compound & space group & functional & remark & result \\
\hline
tetragonal ZrTiCu & #123 & EAM (force field) & doubtful: it relaxed to a cell whose proportions differ from the given one's by over 8% & conventional cell volume 101.7 Å³; number of atoms in the cell 6; volume per atom 16.94 Å³ \\
gamma′-trinickel aluminide & #221 & r2SCAN & - & unit-cell volume 43.83 Å³; number of formula units Z 1; volume per atom 10.96 Å³ \\
ThSbAs & P4/nmm & r2SCAN & - & unit cell volume (6 atoms) 160.9 Å³; volume per atom 26.81 Å³ \\
tetragonal MgYZr₂C & #123 & PBEsol & - & unit cell volume 102.0 Å³; number of atoms in the cell 5 \\
monoclinic Lu₂Zn₂O₅ & #15 & r2SCAN & - & conventional cell volume (Z = 4) 472.0 Å³ \\
trigonal Zr₁₆Al₄C₁₃S₇ & #156 & r2SCAN & - & unit cell volume 589.6 Å³; number of formula units Z 1 \\
Ni3Se4O2 & R3 & rVV10 & - & unit-cell volume (hexagonal axes) 470.7 Å³; number of formula units Z 3 \\
AgBiS2 & R-3m & r2SCAN+rVV10 & - & cell volume (hexagonal axes) 262.3 Å³; number of atoms in the cell 12; volume per atom 21.86 Å³ \\